Simulation summary

With r²SCAN+U, we obtain for CoF4 (I4/mmm) a unit cell volume of 121.7 Å³ and a number of atoms in the cell of 10.
Calculations on CoLi$_2$S$_2$ (I2$_1$2$_1$2$_1$, orthorhombic) with r2SCAN yield a unit cell volume (20 atoms) of 339.4 Å³.
Calculations on SnPbSSe (Amm2, orthorhombic) with vdW-DF-C09 yield a unit cell volume of 207.3 Å³, a number of atoms in the cell of 8 and a volume per atom of 25.91 Å³.
Calculations on Mo$_2$CrVC$_2$N$_2$ (P-3m1, trigonal) with r2SCAN yield a unit cell volume of 149.8 Å³ and a number of atoms in the cell of 16.